{"compound": "Gd₃Pd₂", "space_group": "P2₁/c, #14", "method": "r2SCAN", "elastic constant (C11) [GPa]": 85.8, "elastic constant (C12) [GPa]": 59.8, "elastic constant (C13) [GPa]": 61.9, "elastic constant (C22) [GPa]": 85.2, "elastic constant (C23) [GPa]": 71.0, "elastic constant (C33) [GPa]": 101}
{"compound": "NbMoTe₄", "space_group": "Pm, #6", "method": "r2SCAN+rVV10", "elastic constant (C46) [GPa]": 3.5}
{"compound": "Ca2MnO4", "space_group": "I41/acd", "method": "r2SCAN+U", "elastic constant (C11) [GPa]": 257, "elastic constant (C12) [GPa]": 90.9, "elastic constant (C13) [GPa]": 110, "elastic constant (C33) [GPa]": 269, "elastic constant (C44) [GPa]": 75.5, "elastic constant (C66) [GPa]": 122}
{"compound": "Ba₂LaGaS₅", "space_group": "P1̄, #2", "method": "r2SCAN+rVV10", "elastic constant (C24) [GPa]": 1.2, "elastic constant (C25) [GPa]": -1.0, "elastic constant (C26) [GPa]": 2.4, "elastic constant (C34) [GPa]": 3.1, "elastic constant (C35) [GPa]": 1.1, "elastic constant (C36) [GPa]": 4.6}
{"compound": "MnSb₃(PO₄)₆", "space_group": "P1, #1", "method": "r2SCAN+U", "elastic constant (C11) [GPa]": 126, "elastic constant (C12) [GPa]": 31.0, "elastic constant (C13) [GPa]": 53.6, "elastic constant (C22) [GPa]": 126, "elastic constant (C23) [GPa]": 54.7, "elastic constant (C33) [GPa]": 119}
{"compound": "Bi₆FeNb₃O₁₈", "space_group": "P1, #1", "method": "r2SCAN+U", "elastic constant (C45) [GPa]": 0.9, "elastic constant (C46) [GPa]": -1.0, "elastic constant (C56) [GPa]": -1.6}
{"compound": "C₁₂H₁₂I₃N₂Sb", "space_group": "P1̄, #2", "method": "r2SCAN+rVV10", "elastic constant (C44) [GPa]": 1.9, "elastic constant (C55) [GPa]": 3.5, "elastic constant (C66) [GPa]": 20.8, "elastic constant (C14) [GPa]": 2.1, "elastic constant (C15) [GPa]": -1.3, "elastic constant (C16) [GPa]": 15.5}
{"compound": "HfB2O5", "space_group": "P21/c", "method": "r2SCAN", "elastic constant (C44) [GPa]": 159, "elastic constant (C55) [GPa]": 138, "elastic constant (C66) [GPa]": 134, "elastic constant (C15) [GPa]": -28.0, "elastic constant (C25) [GPa]": -1.1, "elastic constant (C35) [GPa]": -27.6}
{"compound": "Cu2As2O7", "space_group": "C2/c", "method": "r2SCAN", "elastic constant (C44) [GPa]": 63.7, "elastic constant (C55) [GPa]": 47.7, "elastic constant (C66) [GPa]": 23.9, "elastic constant (C15) [GPa]": 7.3, "elastic constant (C25) [GPa]": 18.5, "elastic constant (C35) [GPa]": 44.3}
{"compound": "Ca₄Ni₃CoSi₈O₂₄", "space_group": "P2, #3", "method": "r2SCAN+U", "elastic constant (C46) [GPa]": -0.7}
{"compound": "CaMn(SO4)2", "space_group": "P-3m1", "method": "r2SCAN+U", "elastic constant (C11) [GPa]": 145, "elastic constant (C12) [GPa]": 73.9, "elastic constant (C13) [GPa]": 49.3, "elastic constant (C33) [GPa]": 105, "elastic constant (C44) [GPa]": 30.1, "elastic constant (C14) [GPa]": 16.9}
{"compound": "Au₃Sb₂Te₂", "space_group": "P1̄, #2", "method": "r2SCAN+rVV10", "elastic constant (C45) [GPa]": 10.5, "elastic constant (C46) [GPa]": 5.7, "elastic constant (C56) [GPa]": 3.6}
{"compound": "vanadyl arsenate", "space_group": "Cc, #9", "method": "r2SCAN", "elastic constant (C44) [GPa]": 29.2, "elastic constant (C55) [GPa]": 48.4, "elastic constant (C66) [GPa]": 54.5, "elastic constant (C15) [GPa]": -48.6, "elastic constant (C25) [GPa]": -5.7, "elastic constant (C35) [GPa]": -27.8}
{"compound": "V₂P₂O₇", "space_group": "C2/m, #12", "method": "r2SCAN+U", "elastic constant (C46) [GPa]": 24.9}
{"compound": "Cs₂Li₂SiO₄", "space_group": "P1̄, #2", "method": "r2SCAN", "elastic constant (C44) [GPa]": 23.3, "elastic constant (C55) [GPa]": 23.3, "elastic constant (C66) [GPa]": 23.4, "elastic constant (C14) [GPa]": -0.8, "elastic constant (C15) [GPa]": 5.0, "elastic constant (C16) [GPa]": -1.8}
{"compound": "manganese tungsten oxide", "space_group": "P2₁/c, #14", "method": "r2SCAN+U", "elastic constant (C11) [GPa]": 206, "elastic constant (C12) [GPa]": 112, "elastic constant (C13) [GPa]": 109, "elastic constant (C22) [GPa]": 220, "elastic constant (C23) [GPa]": 144, "elastic constant (C33) [GPa]": 324}